First-principles data

| Crystal | Symmetry | Case | Functional | Longest distance from Tl to its first shell of neighbours [Å] | Strain normal to the (100) plane [%] |
|---|---|---|---|---|---|
| silver thallium bismuth oxide Ag₃Tl₂BiO₆ | No. 12 | +1.6% (100) biaxial strain | HSE06 hybrid DFT | 2.308 | -2.118 |